Calculated properties

Calculations on Pd2Nb5 (space group I4/mmm) with DFT-r2SCAN yield a perceptual lightness L* of 81, an a* of 0.00, a CIELAB b* (+ yellow, − blue) of 2 and a C* (CIELAB color) of 2.